First-principles data

Compound & Space group & Functional & Volume [Å³ per atom] \\
\hline
lead titanium oxide Pb$_{3}$TiO$_{5}$ & Pmmn & r2SCAN+rVV10 & 16 \\